DFT results

Ba6CuSb2 [P-62m] | DFT (r2SCAN) | K0: 20 GPa
MnCoSi4 [Cmce] | DFT (r2SCAN) | K0: 189 GPa
MnFeRuSn [I-4m2] | DFT (r2SCAN) | K0: 149 GPa
Ca3Pd2Au [P4/mmm] | DFT (PBEsol) | K0: 61 GPa
Mg2Au2Sn [P4/mbm] | DFT (r2SCAN) | K0: 81 GPa
Y3PtGa3Ge2 [P-62m] | DFT (r2SCAN) | K0: 90 GPa
Fe7PtN2 [P4/mmm] | DFT (r2SCAN) | K0: 207 GPa
Ag2ZnBr4 [I-42m] | r2SCAN+rVV10 | K0: 17 GPa
LiAgZnSiSe3Te [P1] | MACE-MPA-0 (machine-learned potential) | K0: 37 GPa
SrCaCl2 [R-3m] | DFT (PBEsol) | K0: 26 GPa
HgGeSe [P21/m] | r2SCAN+rVV10 | K0: 30 GPa
PbEr2S4 [Pnma] | DFT (r2SCAN) | K0: 60 GPa
Ga3O3(PO4) [R3m] | DFT (r2SCAN) | K0: 174 GPa
RbMgCsF4 [I4mm] | DFT (PBEsol) | K0: 37 GPa
Y3PdPt2Sn3 [P-62m] | DFT (r2SCAN) | K0: 113 GPa
CdHg2SeTe2 [I-4m2] | DFT-LDA | K0: 49 GPa